formula, space group, case, functional, two-signed S(600 K) [μV/K]
InGeTe, "P3̄m1, No. 164", "temperature: 600, doping: 20", r2SCAN, 142